| compound | symmetry | theory | remark | highest phonon wavenumber at q = 0 (without LO–TO splitting) [cm⁻¹] |
|---|---|---|---|---|
| Ca₃GeN₃ | R3̄ | DFT-r2SCAN | without LO-TO splitting | 652 |